Simulation summary

1. Zn2MoO4(SeO3) (P21): r²SCANh unit cell volume (Z = 2) 304.5 Å³, volume per atom 13.84 Å³
2. Ba2ZnSO6 (R-3m): PET-MAD-S 1.6 (machine-learned potential) volume of the unit cell (hexagonal axes) 742.2 Å³, number of formula units Z 6
3. LiAgPbSe2 (P2/c): r2SCAN cell volume V 248.1 Å³, number of formula units Z 2, volume per atom 24.81 Å³
4. Hf2Pt3Al (R-3m): r2SCAN conventional cell volume (hexagonal axes) 302.5 Å³, number of atoms in the cell 18
5. Ca4PAsBr2 (P2/m): mBEEF volume of the conventional unit cell (Z = 1) 228.7 Å³
6. LaNiGe2 (Cmcm): r2SCAN volume of the conventional unit cell 309.3 Å³, number of formula units Z 4
7. PdCu4Au2 (P-4m2): EAM (force field) unit cell volume 103.3 Å³, number of formula units Z 1
8. CaLa2Ga3 (P4/mmm): r²SCAN+SOC volume of the unit cell (6 atoms) 156.1 Å³, volume per atom 26.01 Å³
9. NaGa2Hf2N5 (P63mc): r2SCAN conventional cell volume (20 atoms) 244.4 Å³, volume per atom 12.22 Å³
10. AgHgI3 (Cc): r²SCAN+rVV10 cell volume (Z = 4) 746.6 Å³
11. Ta6TiSiC4 (P-6m2): MACE-MPA-0 (machine-learned potential) volume of the unit cell (Z = 1) 158.2 Å³
12. PdCu (R-3m): PBEsol volume of the conventional unit cell (hexagonal axes) 77.93 Å³, number of atoms in the cell 6